Computed values

* AsIr<sub>2</sub>SiSr [I4mm]: r2SCAN meta-GGA electric field gradient V<sub>zz</sub> at Sr -3.30 ×10²¹ V/m², Sr quadrupolar asymmetry parameter η<sub>Q</sub> 0.00, Sr quadrupolar coupling constant C<sub>Q</sub> (absolute value) 24.3 MHz, Sr NQR frequency ν<sub>NQR</sub> (highest line) 4.06 MHz, electric field gradient V<sub>zz</sub> at Si 3.61 ×10²¹ V/m², Si quadrupolar asymmetry parameter η<sub>Q</sub> 0.00
* V<sub>2</sub>Ni<sub>9</sub>As (vanadium nickel arsenide) [P4/mmm]: r2SCAN meta-GGA electric field gradient V<sub>zz</sub> at V 1.30 ×10²¹ V/m², V quadrupolar asymmetry parameter η<sub>Q</sub> 0.00, V quadrupolar coupling constant C<sub>Q</sub> (absolute value) 1.63 MHz, V NQR frequency ν<sub>NQR</sub> (highest line) 0.350 MHz, electric field gradient V<sub>zz</sub> at As 3.67 ×10²¹ V/m², As quadrupolar asymmetry parameter η<sub>Q</sub> 0.00
* Ba<sub>3</sub>Cl<sub>2</sub>O<sub>4</sub>Te [Amm2]: r2SCAN meta-GGA electric field gradient V<sub>zz</sub> at Te -40.9 ×10²¹ V/m², Te quadrupolar asymmetry parameter η<sub>Q</sub> 0.00, electric field gradient V<sub>zz</sub> at O 9.96 ×10²¹ V/m², O quadrupolar asymmetry parameter η<sub>Q</sub> 0.45, O quadrupolar coupling constant C<sub>Q</sub> (absolute value) 6.16 MHz, O NQR frequency ν<sub>NQR</sub> (highest line) 1.78 MHz
* Sc<sub>2</sub>HfPd<sub>3</sub> intermetallic [Cmmm]: r2SCAN meta-GGA electric field gradient V<sub>zz</sub> at Sc -0.53 ×10²¹ V/m², Sc quadrupolar asymmetry parameter η<sub>Q</sub> 0.92, Sc quadrupolar coupling constant C<sub>Q</sub> (absolute value) 2.80 MHz, Sc NQR frequency ν<sub>NQR</sub> (highest line) 0.546 MHz, electric field gradient V<sub>zz</sub> at Hf 4.69 ×10²¹ V/m², Hf quadrupolar asymmetry parameter η<sub>Q</sub> 0.29
* Ca<sub>2</sub>VWO<sub>6</sub> (calcium vanadium tungsten oxide) [C2/m]: r²SCAN+U electric field gradient V<sub>zz</sub> at Ca -2.54 ×10²¹ V/m², Ca quadrupolar asymmetry parameter η<sub>Q</sub> 0.44, Ca quadrupolar coupling constant C<sub>Q</sub> (absolute value) 2.51 MHz, Ca NQR frequency ν<sub>NQR</sub> (highest line) 0.527 MHz, electric field gradient V<sub>zz</sub> at V -0.68 ×10²¹ V/m², V quadrupolar asymmetry parameter η<sub>Q</sub> 0.47
* ScHfSi<sub>2</sub> (scandium hafnium silicide) [Amm2]: r2SCAN meta-GGA electric field gradient V<sub>zz</sub> at Sc 0.41 ×10²¹ V/m², Sc quadrupolar asymmetry parameter η<sub>Q</sub> 0.12, Sc quadrupolar coupling constant C<sub>Q</sub> (absolute value) 2.19 MHz, Sc NQR frequency ν<sub>NQR</sub> (highest line) 0.468 MHz, electric field gradient V<sub>zz</sub> at Hf 3.25 ×10²¹ V/m², Hf quadrupolar asymmetry parameter η<sub>Q</sub> 0.62
* La<sub>2</sub>MgGa<sub>3</sub> intermetallic [Fmmm]: r2SCAN meta-GGA electric field gradient V<sub>zz</sub> at Mg 2.89 ×10²¹ V/m², Mg quadrupolar asymmetry parameter η<sub>Q</sub> 0.06, Mg quadrupolar coupling constant C<sub>Q</sub> (absolute value) 13.9 MHz, Mg NQR frequency ν<sub>NQR</sub> (highest line) 4.17 MHz
* KAg5F8 [P1]: r2SCAN meta-GGA electric field gradient V<sub>zz</sub> at K -3.51 ×10²¹ V/m², K quadrupolar asymmetry parameter η<sub>Q</sub> 0.05, K quadrupolar coupling constant C<sub>Q</sub> (absolute value) 5.11 MHz, K NQR frequency ν<sub>NQR</sub> (highest line) 2.56 MHz
* La<sub>3</sub>Sb<sub>2</sub>Te [P-3m1]: r²SCAN+rVV10 electric field gradient V<sub>zz</sub> at Sb 1.43 ×10²¹ V/m², Sb quadrupolar asymmetry parameter η<sub>Q</sub> 0.00, Sb quadrupolar coupling constant C<sub>Q</sub> (absolute value) 18.8 MHz, Sb NQR frequency ν<sub>NQR</sub> (highest line) 5.65 MHz, electric field gradient V<sub>zz</sub> at Te -2.18 ×10²¹ V/m², Te quadrupolar asymmetry parameter η<sub>Q</sub> 0.00
* Co<sub>2</sub>Al<sub>2</sub>Ge (cobalt aluminum germanide) [P-3m1]: r2SCAN meta-GGA electric field gradient V<sub>zz</sub> at Co -1.76 ×10²¹ V/m², Co quadrupolar asymmetry parameter η<sub>Q</sub> 0.00, Co quadrupolar coupling constant C<sub>Q</sub> (absolute value) 17.9 MHz, Co NQR frequency ν<sub>NQR</sub> (highest line) 3.83 MHz, electric field gradient V<sub>zz</sub> at Al -2.40 ×10²¹ V/m², Al quadrupolar asymmetry parameter η<sub>Q</sub> 0.00
* Ta<sub>6</sub>W<sub>5</sub>Ge (tantalum tungsten germanide) [Immm]: r2SCAN meta-GGA electric field gradient V<sub>zz</sub> at Ge -1.67 ×10²¹ V/m², Ge quadrupolar asymmetry parameter η<sub>Q</sub> 0.84, Ge quadrupolar coupling constant C<sub>Q</sub> (absolute value) 7.93 MHz, Ge NQR frequency ν<sub>NQR</sub> (highest line) 1.24 MHz
* MnIr<sub>5</sub>Al<sub>4</sub> intermetallic [P4/mmm]: r2SCAN meta-GGA electric field gradient V<sub>zz</sub> at Mn 1.17 ×10²¹ V/m², Mn quadrupolar asymmetry parameter η<sub>Q</sub> 0.00, Mn quadrupolar coupling constant C<sub>Q</sub> (absolute value) 9.37 MHz, Mn NQR frequency ν<sub>NQR</sub> (highest line) 2.81 MHz
* Li4Ag3CaF12 [Im-3]: r2SCAN meta-GGA electric field gradient V<sub>zz</sub> at Li -0.011 ×10²¹ V/m², Li quadrupolar asymmetry parameter η<sub>Q</sub> 0.00, Li quadrupolar coupling constant C<sub>Q</sub> (absolute value) 0.011 MHz, Li NQR frequency ν<sub>NQR</sub> (highest line) 0.005 MHz, electric field gradient V<sub>zz</sub> at Ag -8.99 ×10²¹ V/m², Ag quadrupolar asymmetry parameter η<sub>Q</sub> 0.61
* (H<sub>3</sub>O)SbBr<sub>6</sub>·2H<sub>2</sub>O [P2<sub>1</sub>/c]: r²SCAN+rVV10 electric field gradient V<sub>zz</sub> at Sb 1.20 ×10²¹ V/m², Sb quadrupolar asymmetry parameter η<sub>Q</sub> 0.91, Sb quadrupolar coupling constant C<sub>Q</sub> (absolute value) 15.8 MHz, Sb NQR frequency ν<sub>NQR</sub> (highest line) 4.24 MHz
* Fr<sub>3</sub>ScO<sub>3</sub> (francium scandium oxide) [C2/m]: r²SCAN+rVV10 electric field gradient V<sub>zz</sub> at Sc 5.77 ×10²¹ V/m², Sc quadrupolar asymmetry parameter η<sub>Q</sub> 0.34, Sc quadrupolar coupling constant C<sub>Q</sub> (absolute value) 30.7 MHz, Sc NQR frequency ν<sub>NQR</sub> (highest line) 6.50 MHz
* Ag<sub>2</sub>MgF<sub>4</sub> (silver magnesium fluoride) [I4/mmm]: r2SCAN meta-GGA electric field gradient V<sub>zz</sub> at Ag -5.08 ×10²¹ V/m², Ag quadrupolar asymmetry parameter η<sub>Q</sub> 0.00, electric field gradient V<sub>zz</sub> at Mg 0.37 ×10²¹ V/m², Mg quadrupolar asymmetry parameter η<sub>Q</sub> 0.00, Mg quadrupolar coupling constant C<sub>Q</sub> (absolute value) 1.80 MHz, Mg NQR frequency ν<sub>NQR</sub> (highest line) 0.541 MHz
* CrZrSe<sub>3</sub> (chromium zirconium selenide) [R-3]: r2SCAN meta-GGA electric field gradient V<sub>zz</sub> at Cr -0.02 ×10²¹ V/m², electric field gradient V<sub>zz</sub> at Zr -1.00 ×10²¹ V/m², Zr quadrupolar asymmetry parameter η<sub>Q</sub> 0.00, Zr quadrupolar coupling constant C<sub>Q</sub> (absolute value) 4.27 MHz, Zr NQR frequency ν<sub>NQR</sub> (highest line) 1.28 MHz, electric field gradient V<sub>zz</sub> at Se -10.2 ×10²¹ V/m²
* CdTcO4Br [C2/m]: r2SCAN meta-GGA electric field gradient V<sub>zz</sub> at Cd 5.43 ×10²¹ V/m², Cd quadrupolar asymmetry parameter η<sub>Q</sub> 0.25, electric field gradient V<sub>zz</sub> at Tc 0.68 ×10²¹ V/m², Tc quadrupolar asymmetry parameter η<sub>Q</sub> 0.42, Tc quadrupolar coupling constant C<sub>Q</sub> (absolute value) 2.11 MHz, Tc NQR frequency ν<sub>NQR</sub> (highest line) 0.346 MHz
* Ag<sub>5</sub>Au<sub>4</sub>Al intermetallic [P-1]: r2SCAN meta-GGA electric field gradient V<sub>zz</sub> at Al 1.05 ×10²¹ V/m², Al quadrupolar asymmetry parameter η<sub>Q</sub> 0.54, Al quadrupolar coupling constant C<sub>Q</sub> (absolute value) 3.73 MHz, Al NQR frequency ν<sub>NQR</sub> (highest line) 1.06 MHz
* EuO<sub>7</sub>Rb<sub>3</sub>Si<sub>2</sub> [P6<sub>3</sub>/mmc]: r2SCAN meta-GGA electric field gradient V<sub>zz</sub> at Si 2.76 ×10²¹ V/m², Si quadrupolar asymmetry parameter η<sub>Q</sub> 0.00
* Sr<sub>2</sub>Zn<sub>3</sub>Al<sub>4</sub>Sn intermetallic [P-4m2]: r2SCAN meta-GGA electric field gradient V<sub>zz</sub> at Sr 2.64 ×10²¹ V/m², Sr quadrupolar asymmetry parameter η<sub>Q</sub> 0.62, Sr quadrupolar coupling constant C<sub>Q</sub> (absolute value) 19.5 MHz, Sr NQR frequency ν<sub>NQR</sub> (highest line) 3.14 MHz, electric field gradient V<sub>zz</sub> at Sn -10.4 ×10²¹ V/m², Sn quadrupolar asymmetry parameter η<sub>Q</sub> 0.00
* FrLiPbS<sub>2</sub> (francium lithium lead sulfide) [C2/m]: r²SCAN+rVV10 electric field gradient V<sub>zz</sub> at Pb -31.4 ×10²¹ V/m², Pb quadrupolar asymmetry parameter η<sub>Q</sub> 0.25
* V<sub>2</sub>Rh intermetallic [C2/m]: r2SCAN meta-GGA electric field gradient V<sub>zz</sub> at Rh 6.62 ×10²¹ V/m², Rh quadrupolar asymmetry parameter η<sub>Q</sub> 0.07
* ScMg<sub>5</sub>In<sub>2</sub> intermetallic [Amm2]: r2SCAN meta-GGA electric field gradient V<sub>zz</sub> at Sc 1.48 ×10²¹ V/m², Sc quadrupolar asymmetry parameter η<sub>Q</sub> 0.02, Sc quadrupolar coupling constant C<sub>Q</sub> (absolute value) 7.88 MHz, Sc NQR frequency ν<sub>NQR</sub> (highest line) 1.69 MHz